Yb(IO3)3·2H2O (P-1) / r2SCAN+rVV10 / hole mass 11° off the a-axis: 5.8 m₀ / mh* (9° from b): 15 m₀ / valence-band hole effective mass at an angle of 2° to the reciprocal axis c*: 36 m₀
Na₂GdYO₄ (I4̄m2) / r2SCAN / hole effective mass in the ab plane: 1.3 m₀ / hole mass parallel to the c-axis: 20 m₀
Rb₂AgU₂S₆ (C2/m) / r2SCAN+rVV10 / m*h,a: 0.61 m₀ / effective hole mass parallel to b: 0.95 m₀
BaSF₆ (C2) / r2SCAN / hole effective mass at 7° from [101]: 3.6 m₀ / hole effective mass at 17° from [101̄]: 5.9 m₀ / effective hole mass parallel to b: 9.8 m₀